Q: What does CHGNet 0.3.0 (machine-learned potential) give for rutile niobium(IV) oxide [P4_2/mnm, tetragonal]?
A: The unit-cell volume (6 atoms) is 73.48 Å³.